Computed values

With HSE06 hybrid DFT, we obtain for TlSbCl6 in No. 148 a computed least direct gap of 3.21 eV.
With r2SCAN meta-GGA, we obtain for the silver magnesium oxide AgMgO2 in No. 140 a computed least direct gap of 0.36 eV.